{"formula": "HfMgN2", "sg": "Pnma", "xc": "HSE06", "theoretical lowest direct bandgap [eV]": 2.762}
{"formula": "PbCd2", "sg": "Fm-3m", "case": "on the lattice of Mg2Pb", "xc": "vdW-DF-cx", "theoretical band-gap energy [eV]": 0.00}
{"formula": "CdSe", "sg": "P63/m", "case": "at 300 K", "xc": "r2SCAN+rVV10", "a-axis lattice thermal conductivity [W/m·K]": 0.67, "b-axis lattice thermal conductivity [W/m·K]": 0.67, "c-axis lattice thermal conductivity [W/m·K]": 1.4, "measured": "CdSe (hexagonal, point group 6mm, P63mc): thermal conductivity = 6.2 W/(m K) (single crystal, in the basal plane, 293 K), thermal conductivity = 6.9 W/(m K) (single crystal, along c, 293 K)"}
{"formula": "NaAt·2H2O", "sg": "P-1", "xc": "r2SCAN+rVV10", "electron effective mass at 14° from the a axis [mₑ]": 0.31, "m_e* (14° from c*) [mₑ]": 0.33, "conduction-band effective mass at 18° to the b direction [mₑ]": 0.37}